Calculated properties

With PET-MAD-S 1.6 (machine-learned potential), we obtain for SnSi11 (tin silicide) (C222) a cell volume V (24 atoms) of 393.6 Å³.